Simulation summary

Calculations on Ba2SrY2Cu2PtO10 in C2/m, #12 (temperature: 300) with Boltzmann equation in the hybrid HSE06 yield a mean width of the phonons, as a share of their frequency, at 300 K by the Boltzmann equation in HSE06 of 2.27 % and a share of the lattice thermal conductivity that is tunnelling between modes at 300 K by the Boltzmann equation in HSE06 of 12.36 %. With r2SCAN, we obtain for CaRuCdH6 in Cm, #8 a lowest optical phonon at the zone centre (negative if imaginary) of 83.72 cm⁻¹, a mean electronic relative permittivity of 5.405 and a long-wavelength refractive index (mean over directions) of 2.325. Calculations on Pt2InSn in P-6m2 with r2SCAN yield an interband ε2 (0.5 eV) of 16, an interband ε2 (0.75 eV) of 7.5, an interband ε2 (1 eV) of 8.3, an interband ε2 (1.25 eV) of 14, an interband ε2 (1.5 eV) of 21 and an interband ε2 (2 eV) of 9.8. Calculations on BiCo2GaS6 in P21/m, #11 with r2SCAN yield a quadrupole coupling size (Ga) of 23.0 MHz and a highest NQR line (Ga) of 12.3 MHz. With r2SCAN, we obtain for Mg2PdCuGa4 in Amm2, #38 a permittivity at 633 nm (ε1) of -7.3 and a permittivity at 633 nm (ε2) of 22. Calculations on P63/mmc Os(10-11)/Pbca HfO2(010) with r²SCAN+rVV10 with HSE06 band edges (remark: this method failed a lab check: a barrier's change between two metals on one substrate) yield an electron barrier of 2.22 eV and a hole barrier of 3.79 eV. With r2SCAN, we obtain for Zr2FePt in Pmma, #51 a volume of 18.5 Å³/atom. With mBEEF, we obtain for CoCu2 in P-3m1, #164 (-1.5% equibiaxial strain in (0001)) a density of states within about 0.2 eV of the Fermi level of 0.520 states/eV per atom, a mean Fermi velocity of 5.480 10⁵ m/s, a spin polarisation near the Fermi level of -47.46 % and a largest spin moment on one atom of 1.825 μB.